DFT results

Q: What does HSE06+D3 give for Ca2ClFAt2 (P-4m2)?
A: The volume of the unit cell (6 atoms) is 177.4 Å³.

Task: estimate the r2SCAN meta-GGA result for tetragonal BaSrCaH₄F₂ (I4mm).
Answer: cell volume (18 atoms) 301.9 Å³

Task: estimate the DFT-LDA result for cubic Mn₂FeSn (F-43m) (remark: doubtful).
Answer: volume of the unit cell (Z = 4) 198.8 Å³ and volume per atom 12.42 Å³

Q: What does r2SCAN meta-GGA give for cubic double perovskite Sr2CdWO6 (Fm-3m)?
A: The unit cell volume is 556.8 Å³ and the number of atoms in the cell is 40.

Q: What does rev-vdW-DF2 give for monoclinic Ti₂ZrMoSe₇Te (Pm)?
A: The cell volume V (Z = 1) is 271.1 Å³.

Q: What does r2SCAN meta-GGA give for orthorhombic KLuTiO₄ (Pnma)?
A: The unit cell volume is 422.5 Å³, the number of formula units Z is 4 and the volume per atom is 15.09 Å³.

Q: What does r2SCAN meta-GGA give for orthorhombic Sr₂Pd₃Au₄ (Fmmm)?
A: The conventional cell volume (36 atoms) is 729.4 Å³.

Q: What does SevenNet-0 (machine-learned potential) give for RuIr (P-6m2)?
A: The conventional cell volume is 28.51 Å³ and the number of atoms in the cell is 2.

Q: What does DFT-LDA give for NiAs-type NbS (P63/mmc)?
A: The volume of the unit cell is 59.53 Å³ and the number of atoms in the cell is 4.

Task: estimate the DFT (PBEsol) result for tetragonal Pt₅Cu₃ (P4/mmm).
Answer: unit cell volume (8 atoms) 109.6 Å³

Task: estimate the r2SCAN+rVV10 result for monoclinic Ac₅Sb₄F₃ (C2).
Answer: unit cell volume 737.3 Å³ and number of atoms in the cell 24

Task: estimate the r2SCAN meta-GGA result for keutschite (AgCu₂AsS₄).
Answer: cell volume 311.0 Å³, number of formula units Z 2 and volume per atom 19.44 Å³

Q: What does r2SCAN meta-GGA give for tetragonal Sc₂RuCd (P4/mmm)?
A: The unit cell volume is 76.64 Å³, the number of atoms in the cell is 4 and the volume per atom is 19.16 Å³.

Task: estimate the PBE+U result for monoclinic CoCrO(PO₄) (C2/c).
Answer: cell volume 358.1 Å³, number of formula units Z 4 and volume per atom 11.19 Å³

Q: What does r2SCAN meta-GGA give for AgGaAl (I4mm)?
A: The volume of the unit cell is 101.0 Å³, the number of atoms in the cell is 6 and the volume per atom is 16.84 Å³.

Q: What does DFT-LDA give for hexagonal GdMoC₂ (P6₃/mmc)?
A: The volume of the unit cell is 100.7 Å³ and the number of formula units Z is 2.

Task: estimate the r2SCAN meta-GGA result for Nb2O5 (Pmma).
Answer: unit cell volume 174.8 Å³ and number of formula units Z 2

Task: estimate the HSE06 hybrid DFT result for triclinic CaAuF₅ (P-1).
Answer: unit cell volume 130.3 Å³, number of formula units Z 1 and volume per atom 18.61 Å³

Q: What does r2SCAN meta-GGA give for rhombohedral Ag₂TaNbO₆ (R3)?
A: The unit cell volume (hexagonal axes) is 365.5 Å³, the number of formula units Z is 3 and the volume per atom is 12.18 Å³.

Q: What does r2SCAN+U+rVV10 give for monoclinic MnAuBr₆ (C2/m)?
A: The conventional cell volume is 480.2 Å³ and the number of formula units Z is 2.

Q: What does PW91 give for tetragonal ordered Zr₀.₅Ti₀.₅O₂ (P-4m2)?
A: The cell volume V (6 atoms) is 65.01 Å³.

Q: What does DFT (PBEsol) give for tetragonal YCo₂P₂ (I4/mmm)?
A: The unit cell volume (10 atoms) is 133.6 Å³.

Task: estimate the HSE06 hybrid DFT result for orthorhombic SrCoN (Cmcm).
Answer: volume of the unit cell (12 atoms) 235.2 Å³

Task: estimate the r2SCAN meta-GGA result for orthorhombic YNiGe (Pnma).
Answer: conventional cell volume 211.6 Å³, number of atoms in the cell 12 and volume per atom 17.63 Å³

Task: estimate the r2SCAN meta-GGA result for monoclinic In₂Ga₄N₄SbAs (C2).
Answer: cell volume V 451.9 Å³ and number of atoms in the cell 24

Task: estimate the DFT-LDA result for tetragonal PbSnO₂ (P4mm).
Answer: volume of the conventional unit cell (Z = 1) 70.51 Å³

Task: estimate the r2SCAN+rVV10 result for monoclinic Sn₆Nb₅S₁₆ (Cm).
Answer: unit cell volume (54 atoms) 1132 Å³

Task: estimate the r2SCAN meta-GGA result for monoclinic RePd₆Au₂ (C2/m).
Answer: unit cell volume (18 atoms) 276.4 Å³

Task: estimate the DFT (PBEsol) result for orthorhombic BaPbZr₂O₆ (Pmm2).
Answer: cell volume 145.8 Å³ and number of formula units Z 1

Q: What does r2SCAN meta-GGA give for Sc35IrSb18P18 (P3m1)?
A: The unit-cell volume (Z = 1) is 1568 Å³.

Task: estimate the r2SCAN meta-GGA result for tetragonal LaCoPbN (P4/nmm).
Answer: unit-cell volume (Z = 2) 154.8 Å³

Q: What does PET-OMAD-S (machine-learned potential) give for tetragonal ScNaTe₂ (P-42₁m)?
A: The unit cell volume (Z = 2) is 224.0 Å³.